## CrN (P-6m2)
DFT (r2SCAN) results
volume of the unit cell (Z = 1): 16.96 Å³

## CaCdS2 (P3m1)
DFT (r2SCAN) results
volume of the unit cell: 98.76 Å³
number of atoms in the cell: 4

## BaAg2As2 (P4/mmm)
DFT (PBEsol) results
volume of the unit cell: 113.7 Å³
number of atoms in the cell: 5

## Ti2CrB2 (P4/mbm)
DFT (r2SCAN) results
volume of the unit cell: 106.2 Å³
number of atoms in the cell: 10